DFT results

monoclinic BiScTe₃ in C2/m by r²SCAN+rVV10 → formation enthalpy -0.81 eV per atom
cubic Li₃HSe in Pm3̄m by DFT (r2SCAN) → formation enthalpy -1.01 eV per atom
rhombohedral Hf₂V₃Os in R3̄m by DFT (r2SCAN) → formation enthalpy -0.39 eV per atom
tetragonal SrIr₂Ge₂ in P4/nmm by DFT (r2SCAN) → formation enthalpy -0.66 eV per atom
orthorhombic MgTi₁₀H₈ in Immm by DFT (PBE) → formation enthalpy -0.25 eV per atom
monoclinic Rb₂ZrSnTe₄ in C2/c by r²SCAN+rVV10 → formation enthalpy -0.94 eV per atom
hexagonal LuTa₂B₆ in P6/mmm by DFT (PBE) → formation enthalpy -0.76 eV per atom
hexagonal Y₂SiBr in P6₃/mmc by DFT (r2SCAN) → formation enthalpy -1.20 eV per atom
tetragonal YBeC₄ in I4₁/amd by DFT (r2SCAN) → formation enthalpy -0.04 eV per atom
cubic Co₂VGe in Fm3̄m by DFT (r2SCAN) → formation enthalpy -0.24 eV per atom
cubic Ba₂YbSbO₆ in Fm3̄m by DFT (r2SCAN) → formation enthalpy -2.85 eV per atom
HI in Cmc21 by r²SCAN+D4 → formation enthalpy 0.00 eV per atom